First-principles data

[r²SCAN] PdInGa (space group #62): Im ε_inter at ħω = 3 eV = 12, Im ε_inter at ħω = 5 eV = 7.0
[SCC-DFTB (tight binding)] BC8 elemental silicon, +3.6% [001]/[110] shear strain: strain energy Es = 3.800 meV atom⁻¹, τ_shear = 1.847 GPa
[r²SCAN] SrCu4Al4 (space group I4/m): calculated bandgap energy = 0.0 eV
[r²SCAN] BaCoSn3 (space group #107): electronic density of states N(EF) with SO coupling = 0.44 per eV per atom
[r²SCAN] VNi4Pt (space group #216): plasma frequency ωp = 3.10 eV, root mean square (RMS) electron velocity on the Fermi surface = 2.76 ×10⁵ m/s, product of resistivity and mean free path = 14.5 ×10⁻¹⁶ Ω m², spin polarisation of the current = -19 %
[r2SCAN+rVV10 with HSE06 band edges] ordered Hg0.75Cd0.25S (space group #121), S-site F (F_S), at the allowed chemical potentials that minimize its formation energy: formation energy for EF in the middle of the band gap = 0.47 eV
[HSE06 + SOC] In5As3S3 (space group #25), holes: absolute Seebeck coefficient S(T = 600 K) at doping level N = 1e+18 cm⁻³ = 499 μV/K, absolute Seebeck coefficient S(T = 600 K) at doping level N = 1e+19 cm⁻³ = 302 μV/K, absolute Seebeck coefficient S(T = 600 K) at doping level N = 1e+20 cm⁻³ = 114 μV/K, absolute Seebeck coefficient S(T = 600 K) at doping level N = 1e+21 cm⁻³ = 33 μV/K
[r²SCAN] TiGe2O6 (space group C2/c), (100) surface, ending in half a plane of O over Ge, half a plane of O and O: shift of the outer O atoms toward the vacuum, relative to the slab midplane = 0.00 angstrom
[r2SCAN+U] AlCrSbO6 (space group #102): O c-axis RMS displacement at 298 K = 0.060 angstrom, r.m.s. amplitude of thermal vibration of O transverse to the c-axis at T = 298 K = 0.068 angstrom
[r2SCAN+rVV10 with HSE06 band edges] ZnSe (110) [F-43m] grown on LaRhO3 (001) [Pnma]: barrier height for holes going from the film to the substrate = -0.207 eV, barrier height for electrons going from the substrate to the film = -0.0114 eV
[r2SCAN+rVV10 with HSE06 band edges] Ba3MgNb2O9 (10-12) [P-3m1] grown on SiGe (110) [F-43m], lattice match 2: barrier height for holes going from the film to the substrate = -3.93 eV, barrier height for electrons going from the substrate to the film = -0.679 eV
[HISS+SOC] PbAt2, sheet: calculated smallest valence-to-conduction band gap at the same k-point = 1.627 eV
[SOGGA11] Ni4LiSb (space group #12): ΔEf = -0.3 eV/atom
[r2SCAN with HSE06 band edges] 8H-zinc(II) sulfide, S interstitial (S_i) (remark: further charges may be stable): spectral width of the emission at T = 300 K (h⁺ capture, initial q = -2) = 0.54 eV
[r2SCAN+rVV10 shifted to the HSE06 gap] Cs3ScBi2 (space group #72): calculated onset energy in excess of the band gap Eg = 0.50 eV, E_onset (direct absorption, α = 10/μm) = 1.95 eV, α at 589 nm (direct transitions only) = 23 per μm, photovoltaic efficiency limit of a 0.5 μm film from direct optical transitions = 18.2 %
[the study of doping limits (r2SCAN, against HSE06's band edges)] Ca3BN3 (space group #123): n-type Fermi-level pinning position below the conduction band edge = -0.76 eV, VBM-referenced Fermi energy at the hole-doping limit = -0.01 eV, lower of the n-type and p-type doping limits = -0.76 eV
[r²SCAN] La6Co2Ag(100) surface (space group #71), ISPIN = 1: γ_surf = 0.8 J m⁻²
[r²SCAN] WFeNi2 (space group #139): volume-normalized absorption cross section of a small nanosphere in water (400–700 nm) = 7.9 μm²/μm³, volume-normalized absorption cross section of a small nanosphere in water (700–1350 nm) = 4.1 μm²/μm³
[r2SCAN+rVV10] Ba3SnCl8 (space group I4/mmm): electron density-of-states effective mass = 4.3 mₑ, effective density of states for electrons at T = 300 K = 2.2e+20 cm⁻³, ΔE to next CB = 0.19 eV, effective mass (holes) = 2.0 mₑ, valence-band density-of-states effective mass = 3.2 mₑ, NV (300 K) = 1.5e+20 cm⁻³
[MS2] RuGeSi (space group #129) (remark: doubtful: it includes the strain energy of another functional's geometry): ΔEf = -0.3 eV/atom
[r²SCAN] MgIr (space group C2/m): Im ε_inter at ħω = 3 eV = 20, Im ε_inter at ħω = 5 eV = 8.3
[r²SCAN] ZrNiSi (space group #62): volumetric mass density = 6.64 g/cm3, signed distance to the hull of all other phases (positive above) = -37 meV atom⁻¹, energy of cohesion = 5.93 eV/atom, DOS at the Fermi level = 0.16 per eV per atom
[Boltzmann equation in PET-MAD, on a structure that the potential relaxed and DFT didn't] Ca2In2S5 (space group #164), temperature: 300: average phonon thermal conductivity at 300 K from Boltzmann transport with an ML potential = 7.80 W m⁻¹ K⁻¹, lattice contribution to the thermal conductivity at 300 K, maximum over all directions (Boltzmann transport, machine-learnt potential) = 11.17 W m⁻¹ K⁻¹, phonon thermal conductivity κph in the direction where it is lowest, from the Boltzmann equation with an ML potential at 300 K = 1.08 W m⁻¹ K⁻¹, highest-to-lowest directional ratio of lattice thermal conductivity κl at 300 K obtained by solving the BTE with a machine learning potential (MLP) = 10.36, average lattice thermal conductivity without isotope scattering at 300 K from the Boltzmann transport equation with a machine-learned interatomic potential = 7.87 W m⁻¹ K⁻¹, mean relative phonon linewidth at 300 K (BTE, machine-learning potential) = 1.23 %
[r²SCAN] Ba2AgO2F (space group #166): elastic modulus c11 = 79.9 GPa, elastic modulus c12 = 50.2 GPa, elastic modulus c13 = 39.6 GPa, elastic modulus c33 = 52.3 GPa, elastic modulus c44 = 11.9 GPa, elastic modulus c14 = 0.6 GPa
[r2SCAN+rVV10] ordered BSe0.4S0.6 (space group #166): shear modulus G = 44 GPa, Young's modulus E = 106 GPa
[r2SCAN+rVV10] CuSb2Xe2F16 (space group P21/c): energy above the hull (EAH) = 3 meV atom⁻¹, energy of cohesion = 3.03 eV/atom, volumetric mass density = 4.18 g/cm3, formation energy with SOC = -1.898 eV/atom
[AM05] Mg3SiGe (space group #26): calculated bandgap energy = 0.0 eV
[r2SCAN+rVV10] In4BiP3 (space group #38) (remark: without scattering by electrons; metallic, and in good metals electrons carry most of the heat; the lattice part leaves out scattering by electrons, so may be too high): lattice thermal conductivity along the a axis at 300 K from the Boltzmann transport equation with r2SCAN = 8.35 W m⁻¹ K⁻¹, phonon thermal conductivity along b at 300 K from r²SCAN Boltzmann transport calculations = 6.17 W m⁻¹ K⁻¹, lattice thermal conductivity along the c axis at 300 K (BTE, r2SCAN) = 6.04 W m⁻¹ K⁻¹, κL (avg., isotopically pure, 300 K, r2SCAN-BTE) = 6.86 W m⁻¹ K⁻¹, max. principal κL (300 K, BTE, r2SCAN) = 8.35 W m⁻¹ K⁻¹
[HSE06] Na5Nb2F13 (space group C2/m): highest Nb on-site moment magnitude within atom-centered spheres = 0.51 Bohr magnetons
[r²SCAN] Zn12InGa7 (space group R-3m): volume-normalized absorption cross section of a small nanosphere in water (400–700 nm) = 3.7 μm²/μm³, volume-normalized absorption cross section of a small nanosphere in water (700–1350 nm) = 1.0 μm²/μm³
[r2SCAN with HSE06 band edges] Mg3WN4 (space group Pmn21), Li on Mg's site, site 2a at 0 0.16 0 (remark: further charges may be stable): photoluminescence linewidth at 300 K for recombination of a conduction-band electron with the defect in charge state 0 = 0.47 eV
[HSE06 + SOC] BeCdGe2As4 (space group #82): intrinsic Seebeck coefficient at 600 K = -234 μV/K, intrinsic Seebeck coefficient at 900 K = -153 μV/K